- AlOsO4 (space group No. 109): DFT (r2SCAN) maximum altermagnetic splitting ΔE_max 0.80 eV, mean altermagnetic band splitting 0.204 eV, energy of the lowest non-altermagnetic order relative to the lowest altermagnetic order 36.0 meV per magnetic atom
- GaMo2O6 (space group No. 7): r²SCAN+U maximum altermagnetic splitting ΔE_max 0.07 eV, mean altermagnetic band splitting 0.010 eV, energy of the lowest non-altermagnetic order relative to the lowest altermagnetic order 3.2 meV per magnetic atom